Within r2SCAN, Y₃InN₄ [R-3m] is found to have a magnetization M of 0.00 μB per atom.
La2PdAgSb4 [P-4m2] was studied in r2SCAN+rVV10, where its atomic volume equals 25.8 Å3/atom.
Within r2SCAN, Pt₂SbSe₃ [P-3m1] is found to have an avg. Bader charge (Pt) of -0.11 e, an avg. Bader charge (Sb) of 0.63 e and an avg. Bader charge (Se) of -0.14 e.
Within r2SCAN+rVV10, CsThS₂F [P2₁/m] is found to have a dE_g/dP of -47.1 meV/GPa, a calculated band-gap deformation potential dE_g/d ln V of 1.23 eV, a calculated logarithmic volume derivative of the minimum direct bandgap of 1.20 eV and a bulk modulus (K) of 26.1 GPa.
Within r2SCAN+rVV10, EuSc₂₂HfTe₁₂Se₂₄ [Pmm2] is found to have a bulk modulus of 48 GPa.
Within r2SCAN, Pd₈GaTe₂ [C2/m] is found to have a 400–700 nm absorption cross section per volume of a sphere in water in the small-particle limit of 20 μm²/μm³ and a 700–1350 nm absorption cross section per volume of a sphere in water in the small-particle limit of 5.8 μm²/μm³.
Within r2SCAN, TiRhPt [P6₃/mmc] is found to have a shear elastic modulus of 59.9 GPa, an E of 166 GPa, a Poisson ratio (ν) of 0.38, a calculated density of 13 g/cc, a bulk modulus (K) of 234 GPa and a universal anisotropy index (5G_V/GR + KV/KR − 6) of 1.4.
La₃Mg₃PtAu₂ [P-62m] was studied in r2SCAN, where its reflectivity at 450 nm equals 53 %, its reflectivity at 550 nm equals 60 %, its reflectivity at 633 nm equals 63 % and its reflectivity at 650 nm equals 64 %.
Holes in Rb2P2S6 [Immm] was studied in HSE06 + spin-orbit coupling, where its S at carrier concentration 1e+18 cm⁻³ and T = 600 K equals 689 uV/K, its S at carrier concentration 1e+19 cm⁻³ and T = 600 K equals 491 uV/K, its S at carrier concentration 1e+20 cm⁻³ and T = 600 K equals 293 uV/K and its S at carrier concentration 1e+21 cm⁻³ and T = 600 K equals 105 uV/K.
Al₃P₂As [I-4m2] (3 GPa) was studied in PBEsol, where its lowest optical phonon frequency at Γ (imaginary shown as negative) equals 95.27 cm⁻¹, its isotropic average of the lattice thermal conductivity tensor at 300 K equals 40.84 W/mK, its κph(300 K) perpendicular to the c axis equals 45.59 W/mK and its mean phonon thermal conductivity κph at 300 K, excluding phonon-isotope scattering equals 40.84 W/mK.
Within r2SCAN, Co2NbIn [Fm-3m] is found to have a 400–700 nm absorption cross section per volume of a sphere in water in the small-particle limit of 7.8 μm²/μm³ and a 700–1350 nm absorption cross section per volume of a sphere in water in the small-particle limit of 1.8 μm²/μm³.
Sr₄Sn₄O₁₁ [Pm] was studied in HSE06 + spin-orbit coupling, where its intrinsic thermopower along the most conductive direction at 600 K equals -622 uV/K, its intrinsic thermopower along the most conductive direction at 900 K equals -461 uV/K, its thermopower S at 600 K (undoped, direction of second-highest electrical conductivity) equals -108 uV/K, its thermopower S at 900 K (undoped, direction of second-highest electrical conductivity) equals -77 uV/K, its intrinsic thermopower along the third most conductive direction at 600 K equals -94 uV/K and its intrinsic thermopower along the third most conductive direction at 900 K equals -77 uV/K.
Sr₆IrPd [C2/m] was studied in r2SCAN+rVV10, where its partial DOS of Sr 4d states at EF per eV and Sr atom equals 0.51, its partial DOS of Ir 5d states at EF per eV and Ir atom equals 0.12 and its partial DOS of Pd 4d states at EF per eV and Pd atom equals 0.037.
LaTeF [P6₃/mmc] was studied in r2SCAN, on the structure from r2SCAN, of the electrons alone, at long wavelengths, where its r2SCAN refractive index equals 2.664 and its birefringence calculated with r²SCAN equals 0.139.
Within EAM (force field), CoAu₅ [P4/mmm] ((001) in-plane biaxial strain of +1.5%, no out-of-plane cell relaxation) is found to have a strain energy of 7.700 meV per atom and an average in-plane stress (σxx + σyy)/2 (tensile > 0) of 4.937 GPa.
YPtIn2 [Cmcm] was studied in r2SCAN, where its interband ε2 at 3 eV equals 12 and its interband ε2 at 5 eV equals 7.5.